Computed values

* Cd$_{3}$PCl$_{3}$ (#6): PET-OMat-S (machine-learned potential) unit cell volume (7 atoms) 226.5 Å³, volume per atom 32.35 Å³
* Mo$_{3}$Ru$_{4}$Zn (#166): PET-OMat-S (machine-learned potential) unit cell volume (hexagonal axes, Z = 3) 350.4 Å³
* Sc2Cu (Pnma): DFT-r2SCAN unit cell volume 234.7 Å³, number of formula units Z 4, volume per atom 19.56 Å³
* MgSnSe (#156): r2SCAN+rVV10 unit cell volume (78 atoms) 2264 Å³
* Si$_{3}$C$_{2}$Ge (#8): PET-MAD-S 1.6 (machine-learned potential) unit cell volume 161.5 Å³, number of formula units Z 2
* BiOF (bismuthyl fluoride) (#156): rev-vdW-DF2 unit cell volume 50.93 Å³, number of atoms in the cell 3
* IrRh$_{2}$Pt$_{12}$ (#87): DFT-r2SCAN unit cell volume (30 atoms) 451.7 Å³, volume per atom 15.06 Å³
* Ba$_{2}$Cr$_{3}$NiAs$_{4}$ (#12): DFT-r2SCAN unit cell volume (Z = 4) 878.4 Å³
* ordered Cd0.5Hg0.5Se0.25S0.25Te0.5 (Pm): DFT-r2SCAN unit cell volume (8 atoms) 250.0 Å³
* NaBa$_{4}$Be$_{2}$Zr$_{2}$B$_{6}$O$_{18}$ICl$_{2}$ (#102): DFT-PBEsol unit cell volume (Z = 2) 1046 Å³
* MnFeSn2 (P4/mmm): PET-OMat-S (machine-learned potential) (remark: not the ground state) unit cell volume 62.03 Å³, number of atoms in the cell 4
* Bi$_{16}$TiSn$_{15}$O$_{56}$ (#2): DFT-r2SCAN unit cell volume (Z = 1) 1212 Å³
* CuMgFeO$_{4}$ (#74): r2SCAN+U unit cell volume (Z = 4) 295.1 Å³, volume per atom 10.54 Å³
* Ga$_{2}$S$_{2}$Te (#9): PET-OMat-S (machine-learned potential) unit cell volume (Z = 4) 542.3 Å³
* MgHgZn$_{2}$S$_{4}$ (#121): DFT-HSE06 unit cell volume (16 atoms) 351.9 Å³
* Cs$_{3}$CuO$_{3}$ (#189): DFT-PBE unit cell volume 184.0 Å³, number of atoms in the cell 7